At the r2SCAN level, HfZrAg4 [P4/mmm] shows a ħω_p (intraband, unscreened) of 3.08 eV, a lowest principal unscreened plasma frequency of 2.53 eV, a lowest plasmon energy ħω_pl of 11.09 eV, a solar energy absorption of an opaque layer of 46 %, a light transmittance τv of a 10 nm layer of 23 % and a width of the photon-energy range with hyperbolic dispersion of 0.00 eV.
According to r2SCAN, Pb₂YSbO₆ [#15] has a ratio of bulk to shear moduli (K/G) of 2.05, a longitudinal speed of sound of 4.85 km/s, a transverse sound velocity of 2.64 km/s, an average sound speed v_avg of 2.94 km/s, a Debye temperature of 359 K and a minimum lattice thermal conductivity κ_min of 0.95 W m⁻¹ K⁻¹.
According to r2SCAN, AuZn2Ge [P4/mmm] has a reflectance R at λ = 589 nm of 75.93 %, a refractive index at a wavelength of 589 nm of 2.610, an extinction coefficient κ (λ = 589 nm) of 5.508, a refractive index at a wavelength of 193 nm of 0.838 and an extinction coefficient κ (λ = 193 nm) of 1.902.
According to r²SCAN+rVV10, Ti₄O₅(101) on a Ru(101̄1) substrate, lattice match 2 has a work of separation of 4.45 J m⁻², a minimum distance across the interface d_min of 2.42 Å and a Φ(Ti₄O₅) − Φ(Ru) of -1.51 eV.
At the r²SCAN with HSE06 band edges level, Li incorporated on the Zn sublattice in CuZn₃InS₅ [#1] (site 1a at 0.99 0.4 0.79, in the growth that favours it most) shows a defect formation energy at the valence band maximum (q = 0) of 0.92 eV and a defect formation energy at the valence band maximum (q = -1) of 1.06 eV.
At the r2SCAN level, MgNi₄Al₈ [#139] shows an unscreened plasma frequency of 4.57 eV, a r.m.s. Fermi speed of 5.67 ×10⁵ m/s, an interconnect figure of merit ρλ of 14.7 ×10⁻¹⁶ Ω m², a lowest Drude plasma frequency of 4.08 eV, a Drude plasma energy (maximum over directions) of 4.80 eV and a best-axis ρλ of 13.9 ×10⁻¹⁶ Ω m².
According to r²SCAN+rVV10, GaAlTe₂ [#187] has an ω_max of 438 cm^-1, a DOS-weighted average phonon frequency ωav of 160 cm^-1, a Debye temperature ΘD based on the mean phonon frequency ⟨ω⟩ of 307 K, a largest frequency gap in the phonon band structure of 101 cm^-1, a vibrational zero-point energy of 29.7 meV atom⁻¹ and an isochoric specific heat capacity (298 K) of 0.265 J/(g K).
At the r2SCAN level, Zr₅CP₃ [#193] shows a ⟨q_Bader⟩(Zr) of 1.47 e, a ⟨q_Bader⟩(C) of -1.93 e and a ⟨q_Bader⟩(P) of -1.80 e.
According to r2SCAN, K3GaS3 [P21/c] (remark: without LO-TO splitting) has a highest-frequency Γ mode without LO–TO splitting of 366 cm^-1.
At the r²SCAN+rVV10 level, the GeTe (001) surface [#62] (Ge-terminated, with 2 Te beneath) shows a change in distance of the outermost Ge atoms from the slab midplane on relaxation of -0.56 Å.
According to HSE06, Cd₂SnO₄ [#55] has a calculated lowest direct bandgap of 2.042 eV.
At the r2SCAN level, La2ZnIrO6 [P21/c] shows a bulk elastic modulus of 169 GPa.
At the r2SCAN level, La₂MnN₃ [#71] shows a mean atomic volume of 15.2 Å^3/atom.
According to PBEsol, In3Ga3N5As [P3m1] has a density of electronic states g(E) within roughly 0.4 eV on either side of the Fermi level of 0.172 states/eV per atom.
According to r2SCAN, Mg₅Pd₂Ga₅ [#12] has a C44 of 38.3 GPa, a C55 of 38.8 GPa, a C66 of 36.3 GPa, a C15 of 5.6 GPa, a C25 of 6.8 GPa and a C35 of 24.7 GPa.
According to BEEF-vdW, Ti₂S₂SeTe [#156] has a mean atomic volume of 23.3 Å^3/atom.
At the r²SCAN+D3(BJ)-ATM level, P substituting for O in IrO2 [Pa-3] (1 in 16) shows a density of electronic states g(E) within roughly 0.4 eV on either side of the Fermi level of 0.577 states/eV per atom.
According to r²SCAN + SOC, holes in Sr2CaMoO6 [Fm-3m] has a thermopower at 600 K for a doping level of 1e+18 cm⁻³ of 820 μV K⁻¹, a thermopower at 600 K for a doping level of 1e+19 cm⁻³ of 622 μV K⁻¹, a thermopower at 600 K for a doping level of 1e+20 cm⁻³ of 424 μV K⁻¹ and a thermopower at 600 K for a doping level of 1e+21 cm⁻³ of 228 μV K⁻¹.
At the r²SCAN + SOC level, mobile holes (h⁺) in Ag₂HgSnS₄ [#121] (remark: The undoped crystal's own electrons and holes change the coefficient by 10 μV/K or more up to 10¹⁹ per cm³ at 600 K and up to 10²⁰ at 900 K, and the second set's often at heavier doping and lower temperature too. Those values, of which some even have their sign reversed, hang on the gap, and on giving electrons and holes the same relaxation time. r2SCAN usually makes a gap too narrow. HSE06 gives these bands a gap of 0.96 eV) shows a thermopower at 600 K for a doping level of 1e+18 cm⁻³ of -92 μV K⁻¹, a thermopower at 600 K for a doping level of 1e+19 cm⁻³ of 399 μV K⁻¹, a thermopower at 600 K for a doping level of 1e+20 cm⁻³ of 283 μV K⁻¹ and a thermopower at 600 K for a doping level of 1e+21 cm⁻³ of 133 μV K⁻¹.
According to r²SCAN+rVV10, Ba₄N [#2] has a barium 5p occupation number per atom of 6.0, a DOS-weighted average of E − EF over occupied Ba 5p states of -14.30 eV, a nitrogen 2p occupation number per atom of 4.7 and a DOS-weighted average of E − EF over occupied N 2p states of -2.05 eV.
According to HSE06 + SOC, n-type carriers in SrAu₂P₄ [#70] has a maximum PF/τ at 300 K with a Seebeck coefficient of at least 100 μV/K in magnitude of 17 ×10¹⁰ W/(m K² s).
At the PBEsol level, W₃VCN [#44] (+3% biaxial strain in the (010) plane, other dimensions held) shows a frequency of the lowest Γ-point optical mode (negative values denote imaginary frequencies) of 85.88 cm^-1.
At the r²SCAN+rVV10 level, Cs₂PtVS₄ [#70] shows a mean atomic volume of 28.4 Å^3/atom.
At the r2SCAN level, Sr₅Ge₃ [#140] (remark: metallic, and in good metals electrons carry most of the heat) shows a ratio of bulk to shear moduli (K/G) of 1.42, a longitudinal speed of sound of 3.90 km/s, a transverse sound velocity of 2.35 km/s, an average sound speed v_avg of 2.60 km/s, a Debye temperature of 241 K and a minimum lattice thermal conductivity κ_min of 0.47 W m⁻¹ K⁻¹.